1. Sr4In2N (101) (I41/amd, no. 141): DFT-r2SCAN ΔE_ads of undissociated N2 at the r²SCAN level -0.60 eV
2. Ca9In3O2 (001) (C2/m, no. 12): DFT-r2SCAN ΔE_ads of undissociated N2 at the r²SCAN level -0.75 eV